Calculated properties

We ran GFN1-xTB (tight binding) on Pb3Se2Te (C2/c, monoclinic) and found that its unit cell volume (24 atoms) is 653.5 Å³.
We ran r²SCAN on BaPbSi2O6 (Cmcm) and found that its cell volume (40 atoms) is 626.8 Å³ and its volume per atom is 15.67 Å³.
When cubic scandium sesquioxide is calculated with r2SCAN+rVV10, the conventional cell volume is 945.6 Å³ and the number of formula units Z is 16.
When WNbCo6 (P-6m2, hexagonal) is calculated with PET-OMat-S (machine-learned potential), the unit cell volume (8 atoms) is 94.24 Å³.
When TaMo2 (I4/mmm, tetragonal) is calculated with optB86b-vdW, the unit cell volume (Z = 2) is 97.44 Å³.
We ran r2SCAN+rVV10 on InGa2N3 (Cmc21, orthorhombic) and found that its unit cell volume (24 atoms) is 301.4 Å³.
When β-zinc pyrovanadate (C2/m, monoclinic) is calculated with GGA-PBEsol, the unit cell volume is 264.6 Å³, the number of atoms in the cell is 22 and the volume per atom is 12.03 Å³.
When Cd4RhCu (I422, tetragonal) is calculated with HSE (remark: doubtful), the volume of the conventional unit cell is 250.5 Å³ and the number of formula units Z is 2.
When K2CdZnAs2 (P-6m2) is calculated with r²SCAN, the unit cell volume is 169.5 Å³ and the number of formula units Z is 1.
We ran WC on Cd4SeSPo2 (I-4, tetragonal) and found that its unit-cell volume is 506.5 Å³ and its number of formula units Z is 2.
We ran r2SCAN+rVV10 on HfZr2NbTe8 (C2/m, monoclinic) and found that its conventional cell volume is 716.0 Å³, its number of formula units Z is 2 and its volume per atom is 29.83 Å³.
We ran r²SCAN on cubic perovskite strontium tin oxide and found that its volume of the conventional unit cell is 66.90 Å³, its number of formula units Z is 1 and its volume per atom is 13.38 Å³.
We ran GGA-PBEsol on Cu2W2O7 (P-1, triclinic) and found that its unit-cell volume is 265.4 Å³ and its number of formula units Z is 2.
We ran PET-OMAD-S+D3(BJ) (machine-learned potential) on V2Se3SH2 (Pm, monoclinic) and found that its cell volume is 104.7 Å³ and its number of atoms in the cell is 8.
When Ta8VMo (Cm, monoclinic) is calculated with r²SCAN, the unit cell volume (20 atoms) is 346.5 Å³ and the volume per atom is 17.32 Å³.
We ran r²SCAN on BaMgAg2As2O8 (P-3, trigonal) and found that its unit cell volume is 189.7 Å³ and its number of atoms in the cell is 14.
When Y2Ni3TlGe4 (P-4m2, tetragonal) is calculated with r²SCAN, the cell volume V (10 atoms) is 173.9 Å³.
When ordered Ga0.6Al0.4As (Cm, monoclinic) is calculated with LDA, the cell volume V (20 atoms) is 445.2 Å³ and the volume per atom is 22.26 Å³.
We ran r²SCAN on RhZnGa4 (I4/mcm, tetragonal) and found that its unit cell volume (24 atoms) is 389.3 Å³.
When Ti6FeGa2 (P-62m) is calculated with r2SCAN+rVV10, the unit cell volume (9 atoms) is 141.0 Å³.
We ran HSE on LiNaAl2Se4 (Fmm2, orthorhombic) and found that its cell volume is 793.6 Å³ and its number of atoms in the cell is 32.
When MoPt5 (Cmmm) is calculated with EAM (force field), the conventional cell volume is 182.5 Å³ and the number of formula units Z is 2.
When LaH2I (R-3m) is calculated with r2SCAN+rVV10, the conventional cell volume (hexagonal axes, 24 atoms) is 499.1 Å³.
We ran SCAN on antifluorite sodium monosulfide and found that its unit cell volume (12 atoms) is 270.2 Å³ and its volume per atom is 22.52 Å³.